[vdW-DF3-opt2] Ti5Si3 in P63/mcm: spin magnetic moment of Ti = 0.00 μB
[AM05] TiRh in P4/mmm: spin magnetic moment of Ti = 0.00 μB
[r2SCAN] Ti₅Ge₃ in P6₃/mcm: spin magnetic moment of Ti = 0.00 μB